DFT results

With a fit to the RPA's screening (on r2SCAN's bands), we obtain for InAsSe [Pnma, #62] a screening parameter μ of 1.17 Å⁻¹.

Calculations on DyIBr [P21/m] with rVV10 yield a magnetic moment of 1.42 μB per atom.

With DFT (r2SCAN), we obtain for the (100) surface plane of Hf3SiO8 [P-43m, #215] (top layer 2 O, then 2 Hf, from the bulk band edges) a surface ionization potential of 8.05 eV.

Calculations on SrBiFeTiO6 [R3, #146] with r2SCAN+U yield a phonon cut-off frequency ν_max of 773 cm⁻¹, a highest LO phonon frequency at Γ of 773 cm⁻¹, an average phonon wavenumber of 315 cm⁻¹, a Debye temperature θ_D from the average phonon frequency of 605 K, a width of the largest phonon bandgap of 67 cm⁻¹ and a zero-point energy of 58.7 meV per atom.